Simulation summary

formula & space group & method & remark & result \\
\hline
TlGaSeTe & Fmmm & MACE-MPA-0 (machine-learned potential) & - & unit cell volume (Z = 8) 982.5 Å³; volume per atom 30.70 Å³ \\
SrLaCuGaO$_{5}$ & No. 8 & r2SCAN+U & - & unit cell volume (36 atoms) 488.9 Å³ \\
Li5BiO5 & C2/m & HSE06 & - & unit cell volume 229.2 Å³; number of atoms in the cell 22 \\
RbBa$_{2}$I$_{5}$ & No. 14 & r2SCAN & - & unit cell volume (32 atoms) 1460 Å³ \\
Mn$_{3}$Al$_{2}$C & No. 213 & PBEsol & - & unit cell volume 258.2 Å³; number of formula units Z 4 \\
Cd$_{3}$SSe$_{2}$ & No. 156 & Stillinger-Weber (force field) & - & unit cell volume 320.5 Å³; number of formula units Z 2 \\
AgRhCo$_{4}$Al$_{6}$ & No. 139 & PBEsol & - & unit cell volume 295.2 Å³; number of formula units Z 2 \\
Tl$_{2}$PdBr$_{6}$ & No. 225 & r2SCAN+rVV10 & - & unit cell volume 1049 Å³; number of formula units Z 4 \\
Ag$_{2}$CdSnSe$_{2}$S$_{2}$ & No. 7 & r2SCAN+rVV10 & - & unit cell volume 413.1 Å³; number of formula units Z 2 \\
ScGaAl2O6 & Pm & PBEsol & - & unit cell volume (20 atoms) 207.7 Å³ \\
LiGdHg$_{10}$Se$_{4}$S$_{8}$ & No. 1 & r2SCAN+rVV10 & - & unit cell volume (24 atoms) 637.0 Å³ \\
Nb$_{6}$Au$_{7}$ & No. 166 & r2SCAN+rVV10 & - & unit cell volume (hexagonal axes) 689.2 Å³; number of atoms in the cell 39 \\
Y$_{2}$InAlO$_{6}$ & No. 146 & MACE-MPA-0 (machine-learned potential) & - & unit cell volume (hexagonal axes) 381.9 Å³; number of atoms in the cell 30 \\
Y$_{5}$W$_{2}$S$_{12}$ & No. 12 & PBEsol & - & unit cell volume 836.3 Å³; number of formula units Z 2 \\
1T-ZrS2 & P-3m1 & r2SCAN-L & - & unit cell volume (Z = 1) 71.10 Å³; volume per atom 23.70 Å³ \\
Mg2Zn3Se5 & I4/mmm & LDA & - & unit cell volume (20 atoms) 378.0 Å³; volume per atom 18.90 Å³ \\
calcium metaborate & No. 173 & r2SCAN & - & unit cell volume (56 atoms) 500.6 Å³ \\
HfTi$_{2}$N$_{2}$ & No. 71 & HISS & - & unit cell volume 120.9 Å³; number of formula units Z 2 \\
TaPt2Ag & P4/mmm & PET-OMat-S (machine-learned potential) & - & unit cell volume (4 atoms) 66.73 Å³; volume per atom 16.68 Å³ \\
WTiO$_{4}$ & No. 65 & CHGNet 0.3.0 (machine-learned potential) & doubtful: it relaxed to a cell whose proportions differ from the given one's by over 8% & unit cell volume 138.5 Å³; number of formula units Z 2; volume per atom 11.54 Å³ \\
germanane (germanium monohydride) & No. 186 & r2SCAN & - & unit cell volume (Z = 4) 148.0 Å³; volume per atom 18.50 Å³ \\
Hf$_{2}$Zr$_{3}$Se$_{10}$ & No. 12 & SevenNet-l3i5 (machine-learned potential) & doubtful: it relaxed to a cell whose proportions differ from the given one's by over 8% & unit cell volume 692.5 Å³; number of formula units Z 2 \\
CoNi$_{2}$Sn$_{4}$ & No. 12 & r2SCAN & - & unit cell volume (Z = 2) 247.0 Å³; volume per atom 17.64 Å³ \\
Mg2Ir5ZnB2 & P4/mbm & r2SCAN & - & unit cell volume 257.4 Å³; number of formula units Z 2 \\